Formula  Space group  Functional  Remark  Formation energy per atom [eV atom⁻¹]
Sn3Zn3Se4Te2  P3m1  r2SCAN  -  -0.4
BaMg2Si2 (barium magnesium silicide)  I4/mmm, #139  MS2  doubtful: it includes the strain energy of another functional's geometry  -0.4